Calculated properties

Compound, Space group, Method, Energy at which direct absorption first reaches 1 per micrometre [eV], Theoretical onset energy in excess of the band gap E_g [eV], Energy at which direct absorption first reaches 10 per micrometre [eV], Absorption coefficient at 589 nm from direct transitions [per μm], Ideal solar cell efficiency for a 0.5 μm thick absorber with direct absorption only [%]
tundrite Na2Ce2TiSiO6(CO3)2, -, r2SCAN+U shifted to the HSE06 gap, 3.33, 0.16, 5.87, 0.00, 1.4
K3Zn2SnF9, P-3m1, r2SCAN shifted to the HSE06 gap, 4.73, 0.23, 4.73, 0.00, 0.0